Simulation summary

Q: What does DFT (r2SCAN) give for amorphous Ge26Te5Se69 (remark: a learned potential made the glass)?
A: The ε(0) is 8.545.

Q: What does r2SCAN+rVV10 give for a BaGaAlSe4(110) slab (#125) (top layer half a layer of Ba, then Se)?
A: The surface energy γ is 0.52 J m-2.

Task: estimate the r2SCAN + SOC result for electron transport in MgCu2-type BaPd2 (remark: The undoped crystal's own electrons and holes change the coefficient by 10 μV/K or more up to 10²¹ per cm³ at 300 K, up to 10²¹ at 600 K and up to 10²¹ at 900 K, and the second set's often at heavier doping and lower temperature too. Those values hang on the overlap, and on giving electrons and holes the same relaxation time. HSE06 gives these bands no gap).
Answer: thermopower at 300 K for a doping level of 1e+18 cm⁻³ -28 μV K⁻¹, thermopower at 300 K for a doping level of 1e+19 cm⁻³ -28 μV K⁻¹, thermopower at 300 K for a doping level of 1e+20 cm⁻³ -30 μV K⁻¹ and thermopower at 300 K for a doping level of 1e+21 cm⁻³ -31 μV K⁻¹

Q: What does r2SCAN+rVV10 give for F-43m CdS(100) on I-42d CdSnP2(100), fit 2 (remark: not checked against measurements)?
A: The band offset VBM(CdS) − VBM(CdSnP2) is -0.57 eV and the band offset CBM(CdS) − CBM(CdSnP2) is 0.12 eV.

Task: estimate the DFT (r2SCAN) result for brownmillerite Sr2In2O5 (Ima2).
Answer: wavenumber of the most intense infrared band 272 cm-1, intensity of the strongest IR band 913 km/mol, sum of IR intensities 5493 km/mol and highest polar LO phonon frequency 658 cm-1

Task: estimate the r2SCAN+rVV10 result for La4InSb2 (#122).
Answer: abs(CQ) for In 3.36 MHz, highest zero-field quadrupole resonance frequency of the In nuclei 0.561 MHz, Vzz at the Sb nucleus 7.12 ×10²¹ V/m², asymmetry parameter η of the Sb EFG tensor 0.37, abs(CQ) for Sb 93.5 MHz and highest zero-field quadrupole resonance frequency of the Sb nuclei 27.3 MHz

Task: estimate the r2SCAN+rVV10 result for the CuZn(110)/Si2N2O(010) (sinoite structure) interface (remark: this method failed its lab check).
Answer: interface separation energy 1.81 J m-2, interfacial work of adhesion (bounded above by 2γ of the metal) 1.81 J m-2 and wetting angle θ 83 degrees

Q: What does revTPSS give for CoTi3Cu4 (#99) (remark: doubtful: it includes the strain energy of another functional's geometry)?
A: The ΔEf is -0.04 eV per atom.

Task: estimate the r2SCAN+rVV10 result for amorphous Si48Te23Se29 (remark: a learned potential made the glass).
Answer: electronic dielectric constant 7.67 and static permittivity εs 9.56

Q: What does DFT (r2SCAN) give for Li4CuAl3O8 (R-3m)?
A: The E_hull is 9 meV atom⁻¹, the E_coh per atom is 5.27 eV per atom and the mass density is 3.83 g/cm^3.

Q: What does hybrid DFT (HSE06) give for AlPSeS3 (P1)?
A: The calculated smallest direct band-gap energy Eg,dir is 3.23 eV and the calculated Eg^SOC is 3.02 eV.

Q: What does DFT (LDA) give for a Rb4IrO4(100) slab (#87) (4.1 Å film) (remark: not the ground state; doubtful: it includes the strain energy of another functional's geometry)?
A: The surface energy γ is 0.62 J m-2.